Computed values

compound, symmetry, method, result
SrAgSCl, P4/nmm, PBEsol, cell volume 175.7 Å³; number of atoms in the cell 8
Ba2CdCl6, P-62m, r²SCAN+rVV10, cell volume 230.0 Å³; number of atoms in the cell 9
Hf3Ir2CuAl3, P-62m, PET-OMat-S (machine-learned potential), cell volume 152.1 Å³; number of formula units Z 1; volume per atom 16.90 Å³
MgAl2SiO6, Cmcm, r2SCAN, cell volume (80 atoms) 747.2 Å³; volume per atom 9.340 Å³
ScHfIrPtSb2, P3m1, r²SCAN+rVV10, cell volume 375.8 Å³; number of atoms in the cell 18; volume per atom 20.88 Å³
Ti2TaMo2, R-3m, r²SCAN+SOC, "cell volume (hexagonal axes, Z = 3) 246.1 Å³"
AgAlTe2, I-42d, PET-MAD-S 1.6+D3(BJ) (machine-learned potential), cell volume 481.9 Å³; number of atoms in the cell 16
alpha-CoC4N6, -, r2SCAN, cell volume 313.9 Å³; number of atoms in the cell 22; volume per atom 14.27 Å³
Pt2Te, Fm-3m, r²SCAN+rVV10, cell volume 239.8 Å³; number of atoms in the cell 12; volume per atom 19.98 Å³
Zn2SnSe4, I-4, r2SCAN, cell volume (Z = 2) 359.0 Å³; volume per atom 25.64 Å³
Cs3CaTc2O8, P-3m1, r2SCAN, cell volume (14 atoms) 280.6 Å³
Zr3PtGa3, C2/m, r2SCAN, cell volume 520.5 Å³; number of formula units Z 4